Simulation summary

compound	symmetry	theory	remark	result
orthorhombic LiAm₂O₃	Immm, no. 71	DFT (r2SCAN)	-	energy of formation -2.77 eV per atom
cubic Hf₃Au₂Al	Fd-3m, no. 227	DFT (r2SCAN)	metallic, and in good metals electrons carry most of the heat	bulk over shear modulus 2.79; longitudinal sound speed 3.90 km/s; transverse sound speed 1.92 km/s; mean sound speed 2.16 km/s; Debye temperature 241 K; minimum lattice thermal conductivity 0.60 W/(m K)